Simulation summary

melt-quenched amorphous Ti$_{0.48}$Ta$_{0.25}$Hf$_{0.07}$Te$_{0.2}$O$_x$ by r2SCAN+rVV10 (remark: a learned potential made the glass) -> vibrational entropy at 300 K 2.37 k_B per atom, zero-point energy 71.2 meV/atom